{"formula": "calcium bismuth vanadium oxide CaBi₆V₄O₂₀", "sg": "P1̄", "case": "electrons", "xc": "r2SCAN + spin-orbit coupling", "remark": "The electrons are so heavy that they may hop rather than move in bands, which the calculation assumes", "maximum power factor per unit relaxation time (PF/τ) at room temperature [×10¹⁰ W/(m K² s)]": 5.2, "maximum power factor per unit relaxation time (PF/τ) at 600 K [×10¹⁰ W/(m K² s)]": 4.5, "maximum power factor per unit relaxation time (PF/τ) at 900 K [×10¹⁰ W/(m K² s)]": 4.5}
{"formula": "NdTeCl", "sg": "P4/nmm", "case": "electrons", "xc": "r2SCAN + spin-orbit coupling", "remark": "The undoped crystal's own electrons and holes change the coefficient by 10 μV/K or more up to 10¹⁸ per cm³ at 600 K and up to 10¹⁹ at 900 K, and the second set's often at heavier doping and lower temperature too. Those values hang on the gap, and on giving electrons and holes the same relaxation time. r2SCAN usually makes a gap too narrow. In the DFT code and without spin-orbit coupling, HSE06 gives these bands a gap of 1.00 eV", "maximum power factor per unit relaxation time (PF/τ) at room temperature [×10¹⁰ W/(m K² s)]": 3.0, "maximum power factor per unit relaxation time (PF/τ) at 600 K [×10¹⁰ W/(m K² s)]": 8.2, "maximum power factor per unit relaxation time (PF/τ) at 900 K [×10¹⁰ W/(m K² s)]": 14}
{"formula": "bismuth zinc palladium oxide Bi₂ZnPdO₆", "sg": "R3", "case": "electrons", "xc": "r2SCAN + spin-orbit coupling", "remark": "The undoped crystal's own electrons and holes change the coefficient by 10 μV/K or more up to 10¹⁹ per cm³ at 900 K, and the second set's often at heavier doping and lower temperature too. Those values hang on the gap, and on giving electrons and holes the same relaxation time. r2SCAN usually makes a gap too narrow. HSE06 gives these bands a gap of 1.74 eV", "maximum power factor per unit relaxation time (PF/τ) at room temperature [×10¹⁰ W/(m K² s)]": 10, "maximum power factor per unit relaxation time (PF/τ) at 600 K [×10¹⁰ W/(m K² s)]": 26, "maximum power factor per unit relaxation time (PF/τ) at 900 K [×10¹⁰ W/(m K² s)]": 42}
{"formula": "magnesium zinc telluride MgZnTe₂", "sg": "Cm", "case": "electrons", "xc": "HSE06 + spin-orbit coupling", "peak thermoelectric power factor per relaxation time at room temperature for a thermopower magnitude of 100 μV/K or more [×10¹⁰ W/(m K² s)]": 1.6, "peak thermoelectric power factor per relaxation time at 600 K for a thermopower magnitude of 100 μV/K or more [×10¹⁰ W/(m K² s)]": 10}
{"formula": "PbFCl-type samarium oxychloride", "case": "electrons", "xc": "HSE06", "peak thermoelectric power factor per relaxation time at room temperature for a thermopower magnitude of 100 μV/K or more [×10¹⁰ W/(m K² s)]": 3.0, "peak thermoelectric power factor per relaxation time at 600 K for a thermopower magnitude of 100 μV/K or more [×10¹⁰ W/(m K² s)]": 8.7}
{"formula": "PdNi₃Zr₂HfAs₄", "sg": "Pm", "case": "electrons", "xc": "HSE06 + spin-orbit coupling", "maximum power factor per unit relaxation time (PF/τ) at room temperature [×10¹⁰ W/(m K² s)]": 0.98, "maximum power factor per unit relaxation time (PF/τ) at 600 K [×10¹⁰ W/(m K² s)]": 3.3, "maximum power factor per unit relaxation time (PF/τ) at 900 K [×10¹⁰ W/(m K² s)]": 3.9}
{"formula": "Zn₈TeSe₇", "sg": "F4̄3m", "case": "holes", "xc": "HSE06 + spin-orbit coupling", "maximum power factor per unit relaxation time (PF/τ) at room temperature [×10¹⁰ W/(m K² s)]": 6.2, "maximum power factor per unit relaxation time (PF/τ) at 600 K [×10¹⁰ W/(m K² s)]": 18, "maximum power factor per unit relaxation time (PF/τ) at 900 K [×10¹⁰ W/(m K² s)]": 31}
{"formula": "Ca₂SrSbN", "sg": "P4/mmm", "case": "electrons", "xc": "r2SCAN + spin-orbit coupling", "remark": "The undoped crystal's own electrons and holes change the coefficient by 10 μV/K or more up to 10¹⁸ per cm³ at 600 K and up to 10¹⁹ at 900 K, and the second set's often at heavier doping and lower temperature too. Those values hang on the gap, and on giving electrons and holes the same relaxation time. r2SCAN usually makes a gap too narrow. HSE06 gives these bands a gap of 0.87 eV", "maximum power factor per unit relaxation time (PF/τ) at room temperature [×10¹⁰ W/(m K² s)]": 5.2, "maximum power factor per unit relaxation time (PF/τ) at 600 K [×10¹⁰ W/(m K² s)]": 14, "maximum power factor per unit relaxation time (PF/τ) at 900 K [×10¹⁰ W/(m K² s)]": 25}
{"formula": "chalcopyrite cadmium tin phosphide", "case": "electrons", "xc": "HSE06 + spin-orbit coupling", "peak thermoelectric power factor per relaxation time at 600 K for a thermopower magnitude of 100 μV/K or more [×10¹⁰ W/(m K² s)]": 3.2, "peak thermoelectric power factor per relaxation time at 900 K for a thermopower magnitude of 100 μV/K or more [×10¹⁰ W/(m K² s)]": 6.6}
{"formula": "AgCuZnSnSe4", "sg": "I-4", "case": "holes", "xc": "HSE06 + spin-orbit coupling", "peak thermoelectric power factor per relaxation time at room temperature for a thermopower magnitude of 100 μV/K or more [×10¹⁰ W/(m K² s)]": 7.5}
{"formula": "lanthanum gold tin sulfide La₃AuSnS₇", "sg": "P6₃", "case": "electrons", "xc": "HSE06 + spin-orbit coupling", "maximum power factor per unit relaxation time (PF/τ) at room temperature [×10¹⁰ W/(m K² s)]": 8.6, "maximum power factor per unit relaxation time (PF/τ) at 600 K [×10¹⁰ W/(m K² s)]": 18, "maximum power factor per unit relaxation time (PF/τ) at 900 K [×10¹⁰ W/(m K² s)]": 22}
{"formula": "Al₂MgTe₂Se₂", "sg": "C2", "case": "holes", "xc": "r2SCAN + spin-orbit coupling", "maximum power factor per unit relaxation time (PF/τ) at room temperature [×10¹⁰ W/(m K² s)]": 24, "maximum power factor per unit relaxation time (PF/τ) at 600 K [×10¹⁰ W/(m K² s)]": 41, "maximum power factor per unit relaxation time (PF/τ) at 900 K [×10¹⁰ W/(m K² s)]": 47}